{"compound": "CsICl6", "space_group": "R-3", "system": "-1.5% biaxial strain in the (0001) plane", "method": "r2SCAN meta-GGA", "hole eff. mass (directional harmonic avg.) [m_0]": 2.372, "median of the energy distribution of optical transitions [eV]": 4.896, "E(ε) − E(0) [meV/atom]": 1.557, "⟨σ∥⟩ (tension positive) [GPa]": -0.388}
{"compound": "Y2Ir2Cu", "space_group": "Immm", "system": "-4.5% uniaxial strain along [010], other dimensions held", "method": "HSE06 hybrid DFT", "remark": "without LO-TO splitting", "top zone-centre optical mode [cm-1]": 235}